First-principles data

- PaSn4 (I4/m, No. 87), (110)-oriented surface: DFT (PBEsol) work function Φ 4.32 eV
- IrO3 (R-3c, No. 167), (10-14)-oriented surface: r2SCAN meta-GGA work function Φ 6.99 eV
- Nb4W5Mo (P4/mmm, No. 123), (110)-oriented surface, 9.0 Å slab: r2SCAN+SOC work function Φ 4.66 eV
- RuPdAl2 (P4/mmm), (001) surface, ending in half a plane of Pd over Al: r2SCAN meta-GGA work function Φ 3.78 eV